AgI3Tl (P21/m, No. 11) | r2SCAN+rVV10 | imaginary part of the interband dielectric function at 0.5 eV: 20 | imaginary part of the interband dielectric function at 0.75 eV: 17 | imaginary part of the interband dielectric function at 1 eV: 9.3 | imaginary part of the interband dielectric function at 1.25 eV: 4.4 | imaginary part of the interband dielectric function at 1.5 eV: 2.7 | imaginary part of the interband dielectric function at 2 eV: 1.0
Ba2Ga3GeNi4 (P-4m2, No. 115) | r2SCAN | imaginary part of the interband dielectric function at 0.5 eV: 48 | imaginary part of the interband dielectric function at 0.75 eV: 43 | imaginary part of the interband dielectric function at 1 eV: 31 | imaginary part of the interband dielectric function at 1.25 eV: 22 | imaginary part of the interband dielectric function at 1.5 eV: 20 | imaginary part of the interband dielectric function at 2 eV: 11
As8Hf5Sc3 (R-3m, No. 166) | r2SCAN | imaginary part of the interband dielectric function at 0.5 eV: 26 | imaginary part of the interband dielectric function at 0.75 eV: 10 | imaginary part of the interband dielectric function at 1 eV: 7.1 | imaginary part of the interband dielectric function at 1.25 eV: 6.5 | imaginary part of the interband dielectric function at 1.5 eV: 6.5 | imaginary part of the interband dielectric function at 2 eV: 8.6
Ag2Au5Pt2 (P-1, No. 2) | r2SCAN | imaginary part of the interband dielectric function at 3 eV: 9.2 | imaginary part of the interband dielectric function at 5 eV: 5.3